Computed values

formula, space group, system, functional, result
Pmc21 InGaN2(100) [wurtzite (11-20)] on P42/nmc Zn3P2(001), -, -, r²SCAN+rVV10 with HSE06 band edges, ΔEv (InGaN2 relative to Zn3P2) -0.99 eV; ΔEc (InGaN2 relative to Zn3P2) -0.57 eV
TeSe2, C2, -, r²SCAN+rVV10, C11 23.7 GPa; C12 10.5 GPa; C13 23.8 GPa; C22 27.3 GPa; C23 21.0 GPa; C33 79.8 GPa
VTeSe, C2/m, -, r²SCAN+rVV10, V-site Vzz 3.79 ×10²¹ V/m²; vanadium electric field gradient (EFG) asymmetry parameter 0.70; absolute value of the nuclear quadrupole coupling constant of vanadium 4.77 MHz; highest V NQR frequency 0.968 MHz; Te-site Vzz 34.4 ×10²¹ V/m²; tellurium electric field gradient (EFG) asymmetry parameter 0.32
MgCuSi, P4/nmm, -, HSE06, average DOS within approximately ±0.2 eV of the Fermi level 0.232 states/eV per atom
FeCo2Zn, Fm-3m, -, SevenNet-0 (machine-learned potential), volume per atom 11.7 Å³ per atom
NbTi5C6, P2/m, -, HSE06, average DOS within approximately ±0.4 eV of the Fermi level 0.152 states/eV per atom
Mn2S3, R-3c, (0001) in-plane biaxial strain of -1%, PBEsol, volume per atom 14.3 Å³ per atom
gallium(III) selenide (010) with a cadmium telluride (110) overlayer, -, -, r²SCAN+rVV10, work of separation W_sep 0.37 J m⁻²; minimum interfacial distance 2.67 Å; interfacial dipole shift -0.40 eV